Computed values

At the r2SCAN level, Wadsley–Roth Nb₉O₂₅P [I-4] shows an incompressibility K of 170 GPa.
According to r2SCAN, In₃IrLa₄ [P4/mmm] has an incompressibility K of 53.7 GPa.
According to r²SCAN+rVV10, C₂₂H₂₄N₄NiO₈ [P-1] has an incompressibility K of 17.8 GPa.
At the r2SCAN level, Ba2Nb2O7 [C2/m] shows an incompressibility K of 48.5 GPa.